When Cu2LiS4Ta [P-42m] is calculated with hybrid DFT (HSE06), the volume of the conventional unit cell (Z = 1) is 188.4 Å³ and the volume per atom is 23.54 Å³.